orthorhombic As4Cs2Mg3Si (space group C222, #21)
functional: r2SCAN + spin-orbit coupling
valence spin splitting: 0.00 meV
valence spin splitting coefficient α: 0.08 eV Å
conduction spin splitting: 0.00 meV
conduction spin splitting coefficient α: 0.09 eV Å

monoclinic K2O10Si3Sr3 (space group C2/c, #15)
functional: r2SCAN + spin-orbit coupling
valence spin splitting: 0.00 meV
valence spin splitting coefficient α: 0.00 eV Å
conduction spin splitting: 0.00 meV
conduction spin splitting coefficient α: 0.00 eV Å